Computed values

- triclinic C22H14F2 in P-1, no. 2: r2SCAN+rVV10 cell volume 731.9 Å³, number of atoms in the cell 76, volume per atom 9.630 Å³
- monoclinic K2YBiSe4 in P2/m, no. 10: DFT (r2SCAN) cell volume (Z = 1) 238.7 Å³, volume per atom 29.84 Å³
- orthorhombic GaB3Sb4 in Pmm2, no. 25: r2SCAN+SOC cell volume 163.6 Å³, number of formula units Z 1
- orthorhombic PbSi4C in Imm2, no. 44: DFT (r2SCAN) cell volume (12 atoms) 231.0 Å³
- L12 Fe3Pt: hybrid DFT (HSE06) cell volume 53.96 Å³, number of atoms in the cell 4, volume per atom 13.49 Å³
- monoclinic SbInSe3 in P21/m, no. 11: DFT (LDA) cell volume 259.9 Å³, number of formula units Z 2
- hexagonal SbInS2 in P-6m2, no. 187: DFT (PBE) cell volume 111.1 Å³, number of atoms in the cell 4
- BiRhTeO6 in P-31c: DFT (r2SCAN) cell volume (18 atoms) 236.5 Å³
- orthorhombic HfTi2Mo in Immm, no. 71: hybrid DFT (HSE06) cell volume (8 atoms) 143.7 Å³, volume per atom 17.97 Å³
- tetragonal Zr2TiZn in P4/mmm, no. 123: DFT (PBEsol) cell volume 75.27 Å³, number of formula units Z 1
- trigonal SiC in P3m1, no. 156: GFN1-xTB (tight binding) cell volume 70.83 Å³, number of formula units Z 3
- hexagonal RbBr in P63/mmc, no. 194: r2SCAN+rVV10 cell volume 160.0 Å³, number of atoms in the cell 4
- MgNb in Cmme: DFT (r2SCAN) cell volume 474.2 Å³, number of formula units Z 12, volume per atom 19.76 Å³
- hexagonal V2InC in P63/mmc, no. 194: DFT (PBEsol) cell volume 103.8 Å³, number of atoms in the cell 8, volume per atom 12.98 Å³
- triclinic Nb9S8 in P1, no. 1: DFT (r2SCAN) cell volume (Z = 1) 309.5 Å³
- orthorhombic Bi2SnO5 in Cmc21, no. 36: DFT (r2SCAN) cell volume 508.2 Å³, number of formula units Z 4, volume per atom 15.88 Å³
- tetragonal Zn5Cu4 in I4/mmm, no. 139: hybrid DFT (HSE06) cell volume 238.2 Å³, number of atoms in the cell 18, volume per atom 13.23 Å³
- tetragonal PaAl3 in I4/mmm, no. 139: DFT (r2SCAN) cell volume 159.8 Å³, number of atoms in the cell 8, volume per atom 19.98 Å³
- tetragonal Sr3HfSn2O9 in P4/mmm, no. 123: DFT (PBE) cell volume 209.9 Å³, number of atoms in the cell 15
- BaSrTl4S4 in P2/m: BEEF-vdW cell volume 336.3 Å³, number of atoms in the cell 10
- ZnSe in Fm-3m: r2SCAN+D3(BJ) cell volume (Z = 4) 147.1 Å³, volume per atom 18.38 Å³
- rhombohedral CsIrS2 in R3m, no. 160: TM cell volume (hexagonal axes) 265.7 Å³, number of formula units Z 3
- rhombohedral AuIn2Sn2Sb in R3m, no. 160: rev-vdW-DF2 cell volume (hexagonal axes, 18 atoms) 524.4 Å³
- K2Pb2Se3 in I213: r2SCAN+rVV10 cell volume 841.4 Å³, number of atoms in the cell 28